Computed values

Pb2ZnO2Cl2 (C2/m) by the RPA on parting layers (on PBEsol's orbitals, with r2SCAN+rVV10's spacing and relaxation) => exfoliation energy by the RPA 22.6 meV/Å²